Q: What does r2SCAN give for BN (F-43m)?
A: The temperature derivative of the conduction band minimum energy at 300 K without thermal expansion is -0.07 meV/K, the zero-point renormalization of the conduction band minimum at fixed lattice parameters is -211 meV and the fixed-lattice ΔE$_{CBM}$(300 K) is -217 meV.

Q: What does WC give for SrSF6 (C2)?
A: The hole effective mass (harmonic mean over directions) is 4.011 m₀.

Task: estimate the r2SCAN result for the nitrogen-tantalum pair (N$_{O}$–Ta$_{Sn}$) in rutile SnO$_2$ (P4$_2$/mnm).
Answer: binding energy E$_b$ (N$_{O}^{×}$ + Ta$_{Sn}^{•}$ → (N$_{O}$–Ta$_{Sn}$)$^{•}$, isolated defects minus complex) -0.15 eV and binding energy E$_b$ (N$_{O}$′ + Ta$_{Sn}^{•}$ → (N$_{O}$–Ta$_{Sn}$)$^{×}$, isolated defects minus complex) 0.79 eV

Q: What does HSE06 with r2SCAN's spin-orbit shift give for 1L-WSe$_2$/1L-SnS?
A: The calculated band gap of SnS is 2.13 eV and the calculated band gap of WSe$_2$ is 1.72 eV.

Task: estimate the r2SCAN result for Ag$_2$B$_2$SeS$_3$ (3 0 -1) (C2) (S-terminated, with Ag$_2$B$_2$SeS beneath, from the bulk band edges).
Answer: surface electron affinity χ 3.48 eV

Task: estimate the r2SCAN result for Nb2Cr3Ru (R-3m).
Answer: N(E) within ~0.2 eV of E$_F$ 1.421 states/eV per atom

Q: What does r2SCAN give for AlIn$_2$Au$_8$ (C2/m)?
A: The unscreened plasma energy of the conduction electrons is 6.38 eV, the smallest eigenvalue of the unscreened plasma frequency tensor is 5.79 eV, the plasmonic figure of merit −ε′/ε″ at 633 nm is 1.7, the solar absorptance at zero transmittance is 21 %, the daylight transmission at 10 nm thickness is 31 % and the width of the hyperbolic region is 0.00 eV.

Q: What does DD-RSH-CAM with spin-orbit coupling give for α-SrGeO$_3$?
A: The calculated lowest direct band-to-band transition energy minus band gap in DD-RSH-CAM is 0.06 eV.

Q: What does r2SCAN+rVV10 give for Mg2Ga2Se2S3 (P-3m1)?
A: The average on-site force constant of Mg is 82 N/m, the average on-site force constant of Ga is 174 N/m, the average on-site force constant of Se is 137 N/m and the average on-site force constant of S is 130 N/m.

Task: estimate the r2SCAN result for BaZnO2 (Cmcm).
Answer: per-atom electron population of the occupied Ba(5p) states 5.9, normalized first moment of the occupied Ba 5p projected density of states about the VBM -11.10 eV, per-atom electron population of the occupied Zn(3d) states 9.9, normalized first moment of the occupied Zn 3d projected density of states about the VBM -4.99 eV, per-atom electron population of the occupied O(2p) states 5.4 and normalized first moment of the occupied O 2p projected density of states about the VBM -1.88 eV

Task: estimate the r2SCAN+U and HSE06 result for TiFeSbO$_6$ (P4$_2$nm).
Answer: highest polar LO phonon frequency 795 cm⁻¹

Task: estimate the r2SCAN + spin-orbit coupling result for ScSb3Te6 (R-3m) (remark: The undoped crystal's own electrons and holes change the coefficient by 10 μV/K or more up to 10¹⁸ per cm³ at 600 K and up to 10¹⁹ at 900 K, and the second set's often at heavier doping and lower temperature too. Those values, of which some even have their sign reversed, hang on the gap, and on giving electrons and holes the same relaxation time. r2SCAN usually makes a gap too narrow. HSE06 gives these bands a gap of 0.87 eV).
Answer: intrinsic σ/τ at 300 K 1.5e-05 ×10¹⁸ per Ω m s, intrinsic σ/τ at 600 K 0.022 ×10¹⁸ per Ω m s and intrinsic σ/τ at 900 K 0.29 ×10¹⁸ per Ω m s

Q: What does r2SCAN give for Zn$_4$NiLu (P-6m2)?
A: The enthalpy of formation is -0.35 eV/atom.

Task: estimate the r2SCAN result for Ga$_2$Mg$_5$ (1 1 0) (Ibam) (Mg-terminated, with Ga beneath).
Answer: electron work function 3.76 eV

Q: What does the study of adsorption in HSE06+D4 (starting from r2SCAN's structures) give for Al$_2$Ag$_6$Ti (0 0 1) (I4/mmm)?
A: The oxygen adsorption energy E$_{ads}$ at the HSE06-D4 level is 1.08 eV.

Task: estimate the r2SCAN result for InNi$_5$La (P6$_3$/mmc).
Answer: nearest-neighbour Ni–Ni distance 2.43 Å, first-neighbor distance r(Ni–In) 2.67 Å and first-neighbor distance r(La–Ni) 2.84 Å

Task: estimate the HSE06 result for Ti$_4$W (C2/m).
Answer: V/N 16.8 Å³/atom

Task: estimate the r2SCAN result for NiGeSe (P2$_1$/c).
Answer: bulk modulus K 109 GPa

Q: What does r2SCAN with HSE06 band edges give for Lu vacancy in M'-LuTaO4 (P2/c) (remark: further charges may be stable)?
A: The zero-phonon line energy E$_{ZPL}$ for capture of an electron by the defect with charge -2 is 4.18 eV, the Franck–Condon shift for electron capture at charge -2 is 1.44 eV, the average phonon energy ⟨ħω⟩ for electron trapping at a defect of charge -2 is 57 meV, the lower-bound estimate of the Huang–Rhys parameter S for electron trapping in charge state -2 is 25.2, the classical energy barrier to non-radiative electron capture by the defect in charge state -2 is 1.30 eV and the emission peak energy for radiative electron capture in charge state -2 is 2.74 eV.

Q: What does r2SCAN + spin-orbit coupling give for Al$_8$Cr$_4$La (I4/mmm)?
A: The anisotropy constant K is -0.33 MJ/m³ and the magnetic anisotropy ΔE is -0.11 meV per magnetic atom.

Q: What does HSE06 give for an aluminum atom occupying a tin lattice site in SnNa$_2$K$_3$P$_3$ (Cmce)?
A: The trap level E$_t$ − E$_v$ (+1/0) is 0.55 eV, the trap depth E$_c$ − E$_t$ (+1/0) is 1.27 eV, the trap level E$_t$ − E$_v$ (0/-1) is 0.59 eV and the trap depth E$_c$ − E$_t$ (0/-1) is 1.24 eV.

Q: What does r2SCAN give for Cr$_2$Te$_3$O$_9$ (P-3c1) (remark: the magnetic order is undecided)?
A: The maximum atomic magnetic moment μ$_{max}$ is 2.38 Bohr magnetons, the saturation magnetic polarisation J$_s$ is 0.00 T and the ferromagnetic stabilization energy relative to the lowest competing magnetic order is -17 meV per magnetic atom.

Task: estimate the HSE06 + spin-orbit coupling result for n-type carriers in TaAg$_3$Te$_2$Se$_2$ (Cmm2).
Answer: thermopower at 600 K for a doping level of 1e+18 cm⁻³ -683 uV/K, thermopower at 600 K for a doping level of 1e+19 cm⁻³ -485 uV/K, thermopower at 600 K for a doping level of 1e+20 cm⁻³ -290 uV/K and thermopower at 600 K for a doping level of 1e+21 cm⁻³ -106 uV/K

Q: What does r2SCAN give for ZnMg$_5$O$_6$ (C2/m) (T/K = 300)?
A: The lattice thermal conductivity κ$_L$ is 18 W m-1 K-1, the isotope-pure lattice thermal conductivity (LTC) is 19 W m-1 K-1, the lattice thermal conductivity κ$_L$ for 100 nm grains is 10 W m-1 K-1, the lattice heat diffusivity is 5.4 mm²/s, the volumetric heat capacity at constant volume is 3.35 MJ/(m³ K) and the heat-capacity-weighted anharmonic phonon linewidth as a percentage of frequency is 1.2.

Q: What does anisotropic Eliashberg theory in r2SCAN give for Tb₂InGe₂ (P4/mbm)?
A: The Tc within anisotropic Migdal-Eliashberg theory at the r2SCAN level is 2.0 K.

Q: What does r2SCAN+rVV10 with HSE06 band edges give for a film of hexagonal Ru(0001) on cubic MgSe(100), coincidence cell 2 (remark: this method failed a lab check: a barrier's change between two metals on one substrate)?
A: The Schottky barrier Φ$_n$ is 0.245 eV and the Schottky barrier Φ$_p$ is 2.29 eV.

Task: estimate the PBEsol result for Bi$_2$Sn$_2$CaBa$_3$ (Fmmm) (remark: doubtful: the cell and its end members may not have kept one structure).
Answer: energy relative to the composition-weighted average of Ca$_2$SnBi and Ba$_2$SnBi in their P4/mmm forms 33.23 meV/atom

Task: estimate the r2SCAN result for ScPd3Ga2 (P63/mmc).
Answer: shear modulus G 53.4 GPa, E-modulus 142 GPa, Poisson coefficient 0.33, theoretical density 8.76 g/cm³, bulk modulus B 136 GPa and universal anisotropy factor A$_U$ 0.15

Task: estimate the r2SCAN+U and HSE06 result for RbWO$_8$P$_2$ (P2$_1$/c).
Answer: highest polar LO phonon frequency 1300 cm⁻¹

Q: What does r2SCAN give for an a-SiO$_2$/largely crystalline HfO$_2$ stack with a dipole layer of 75% Rb/25% Mg oxide (remark: a learned potential made the glass)?
A: The change in threshold voltage is -1.719 V, the increase in stack thickness is 2.594 Å and the energy difference ΔE per cation relative to the parent oxide crystal is -1.401 eV.

Task: estimate the r2SCAN + spin-orbit coupling result for electrons in ScOCl (Pmmn).
Answer: maximum PF/τ at 300 K 15 ×10¹⁰ W/(m K² s), maximum PF/τ at 600 K 36 ×10¹⁰ W/(m K² s) and maximum PF/τ at 900 K 47 ×10¹⁰ W/(m K² s)

Q: What does r2SCAN give for the oxygen-silicon pair (O$_{C}$–Si$_{C}$) in 4H-SiC (P6$_3$mc)?
A: The metastable trap level E$_t$ − E$_v$ (+2/+1) is 1.31 eV and the metastable trap level E$_t$ − E$_v$ (+1/0) is 1.06 eV.